Simulation summary

Sr5RhAg2 (C2/c); r²SCAN; states at the Fermi level: 0.59 per eV per atom
orthorhombic Tm$_3$B$_5$O$_{12}$ (#53); r²SCAN; mean electron effective mass: 1.40 m_e